First-principles data

Q: What does r2SCAN+rVV10 give for TlScGeCl6 (P312)?
A: The electron mass (in the ab plane) is 15 m_e and the electron mass (along c) is 5.3 m_e.